DFT results

Within r2SCAN meta-GGA, RbIn4 (I4/mmm) is found to have an absorption of a small sphere in water (400 to 700 nm) of 18 μm²/μm³ and an absorption of a small sphere in water (700 to 1350 nm) of 5.3 μm²/μm³. tetragonal RuIn₃ (P4₂/mnm, No. 136) (+2.4% shear strain between [001] and [110]) was studied in r2SCAN meta-GGA, where its energy relative to the unstrained cell equals 2.661 meV/atom and its shear stress equals 1.579 GPa. Within r2SCAN meta-GGA, orthorhombic VAu₅ (Cmmm, No. 65) is found to have a nearest neighbours (Au–Au) of 2.84 Å and a nearest neighbours (V–Au) of 2.84 Å. Within r2SCAN+rVV10, orthorhombic Cs₂LiLuBi₂ (Ibam, No. 72) is found to have a field gradient Vzz (Cs) of -1.16 ×10²¹ V/m², a field gradient's asymmetry (Cs) of 0.16, a quadrupole coupling size (Cs) of 0.096 MHz, a highest NQR line (Cs) of 0.021 MHz, a field gradient Vzz (Li) of 0.066 ×10²¹ V/m² and a field gradient's asymmetry (Li) of 0.74. Within HSE06+SOC, n-type conduction in monoclinic Ca₂Sb₂O₂Se₃ (C2/m, No. 12) is found to have a highest power factor over relaxation time (300 K) of 19 ×10¹⁰ W/(m K² s), a highest power factor over relaxation time (600 K) of 54 ×10¹⁰ W/(m K² s) and a highest power factor over relaxation time (900 K) of 84 ×10¹⁰ W/(m K² s). Within r2SCAN meta-GGA, tetragonal TiFe₆Al (P4/mmm, No. 123) is found to have a colour CIELAB (L*) of 80, a colour CIELAB (a*) of 3, a colour CIELAB (b*) of 1 and a colour CIELAB (C*) of 3. Within r2SCAN+SOC, n-type conduction in monoclinic BiGeTe₃ (C2/m, No. 12) (remark: The undoped crystal's own electrons and holes change the coefficient by 10 μV/K or more up to 10²⁰ per cm³ at 300 K, up to 10²⁰ at 600 K and up to 10²⁰ at 900 K, and the second set's often at heavier doping and lower temperature too. Those values hang on the overlap, and on giving electrons and holes the same relaxation time. r2SCAN can close a real gap. HSE06 gives these bands no gap) is found to have a Seebeck coefficient at 600 K (doping 1e+21 per cm³) of -38 μV/K. rhombohedral Eu₃Pt₇B₂ (R3̄m, No. 166) was studied in r2SCAN meta-GGA, where its magnetic moment equals 1.73 μB/atom.